Simulation summary

baddeleyite-type hafnium dioxide, defect pair of Al substituting for Hf and an O vacancy ($\mathrm{Al_{Hf}}$–$\mathrm{V_{O}}$) by r2SCAN => lowest obtained energy ΔE$_{min}$ at 3.57 Å defect spacing and charge +1, measured from the closest-pair configuration 0.99 eV, lowest obtained energy ΔE$_{min}$ at 3.73 Å defect spacing and charge +1, measured from the closest-pair configuration 0.95 eV, lowest obtained energy ΔE$_{min}$ at 3.92 Å defect spacing and charge +1, measured from the closest-pair configuration 0.81 eV, lowest obtained energy ΔE$_{min}$ at 4.28 Å defect spacing and charge +1, measured from the closest-pair configuration 0.78 eV, lowest obtained energy ΔE$_{min}$ at 4.52 Å defect spacing and charge +1, measured from the closest-pair configuration 0.88 eV, lowest obtained energy ΔE$_{min}$ at 4.77 Å defect spacing and charge +1, measured from the closest-pair configuration 0.89 eV